At the r2SCAN+rVV10 level, BCu2I5 in #5 shows a crystal density of 5.32 g/cm3, a formation energy with respect to competing phases of 68 meV per atom and an E_coh of 2.82 eV/atom.

At the DFT-r2SCAN level, AuGe2Th6 in #140 shows a crystal density of 11.41 g/cm3, an E_coh of 5.74 eV/atom and a total density of states (TDOS) at E_F of 1.238 per eV per atom.

According to DFT-PBE, GeRhSm in #62 has a crystal density of 9.14 g/cm3, a formation energy with respect to competing phases of -22 meV per atom and a total density of states (TDOS) at E_F of 0.56 per eV per atom.

According to DFT-r2SCAN, B3Ga2LaO9 in #150 has a crystal density of 4.96 g/cm3, a formation energy with respect to competing phases of 27 meV per atom and an E_coh of 6.24 eV/atom.

At the r2SCAN+rVV10 level, LiAuCl2 in P63/mmc shows a crystal density of 5.54 g/cm3, a formation energy with respect to competing phases of 39 meV per atom and an E_coh of 3.21 eV/atom.

At the r2SCAN+rVV10 level, LuThBi in I4/mmm shows a crystal density of 11.68 g/cm3, an E_coh of 5.07 eV/atom and a total density of states (TDOS) at E_F of 0.714 per eV per atom.

According to DFT-r2SCAN, O6ReV in #1 has a crystal density of 5.59 g/cm3, a formation energy with respect to competing phases of 21 meV per atom and an E_coh of 5.64 eV/atom.

According to r2SCAN+U, FeLi2O4 in #148 has a crystal density of 2.57 g/cm3 and a formation energy with respect to competing phases of 215 meV per atom.

According to rev-vdW-DF2, Si2O3S in C2 has a crystal density of 2.31 g/cm3 and a formation energy with respect to competing phases of 72 meV per atom.

According to DFT-r2SCAN, Cu4NiY in #187 has a crystal density of 7.83 g/cm3, a formation energy with respect to competing phases of -5 meV per atom, an E_coh of 4.28 eV/atom and a total density of states (TDOS) at E_F of 0.53 per eV per atom.

At the DFT-r2SCAN level, Pd4Al3Si in R3 shows a crystal density of 7.81 g/cm3, a formation energy with respect to competing phases of 3 meV per atom, an E_coh of 4.80 eV/atom and a total density of states (TDOS) at E_F of 0.20 per eV per atom.

According to r2SCAN+U, Li4VF7 in F-43m has a crystal density of 2.48 g/cm3 and a formation energy with respect to competing phases of 28 meV per atom.

In the lab, HfAl3 (I4/mmm) shows a density of 6.31 g/cm³ (X-ray). At the DFT-r2SCAN level, D023 hafnium trialuminide in #139 shows a crystal density of 6.39 g/cm3, a formation energy with respect to competing phases of -55 meV per atom, an E_coh of 4.72 eV/atom and a total density of states (TDOS) at E_F of 0.27 per eV per atom.

According to DFT-r2SCAN, Ir4LaSc in #216 has a crystal density of 14.71 g/cm3, an E_coh of 6.80 eV/atom and a total density of states (TDOS) at E_F of 0.47 per eV per atom.

At the r2SCAN+rVV10 level, Cl6GaSb in #14 shows a crystal density of 2.95 g/cm3, a formation energy with respect to competing phases of 5 meV per atom and an E_coh of 2.95 eV/atom.

At the r2SCAN+U level, F5FeNi in #5 shows a crystal density of 4.32 g/cm3 and a formation energy with respect to competing phases of 55 meV per atom.

At the DFT-r2SCAN level, Sc6Ru7Al16 in Fm-3m shows a crystal density of 5.01 g/cm3, a formation energy with respect to competing phases of 11 meV per atom, an E_coh of 5.05 eV/atom and a total density of states (TDOS) at E_F of 0.59 per eV per atom.

In experiments on NbO2 (tetragonal, I41/a), the density is 5.9 g/cm³ (theoretical density) and the cohesive energy is 6.9272 eV per atom (0 K). At the DFT-r2SCAN level, NbO2 in I41/a shows a crystal density of 5.90 g/cm3, a formation energy with respect to competing phases of -23 meV per atom and an E_coh of 6.83 eV/atom.

At the r2SCAN+rVV10 level, Ba2Se3Zn in #62 shows a crystal density of 5.40 g/cm3, a formation energy with respect to competing phases of -16 meV per atom and an E_coh of 4.26 eV/atom.

According to r2SCAN+U, CoMn2O6Re in #1 has a crystal density of 6.79 g/cm3.

According to DFT-r2SCAN, half-Heusler ScPdBi in F-43m has a crystal density of 8.84 g/cm3, a formation energy with respect to competing phases of -148 meV per atom and an E_coh of 4.38 eV/atom.

At the DFT-r2SCAN level, In2P2Sr in #194 shows a crystal density of 4.77 g/cm3, a formation energy with respect to competing phases of -72 meV per atom and an E_coh of 3.46 eV/atom.

At the DFT-PBE level, CdNa7 in #225 shows a crystal density of 1.69 g/cm3, a formation energy with respect to competing phases of 17 meV per atom, an E_coh of 1.05 eV/atom and a total density of states (TDOS) at E_F of 0.56 per eV per atom.

According to r2SCAN+U, FeO6Sr2Ti in #123 has a crystal density of 5.32 g/cm3, a formation energy with respect to competing phases of 22 meV per atom and a total density of states (TDOS) at E_F of 0.11 per eV per atom.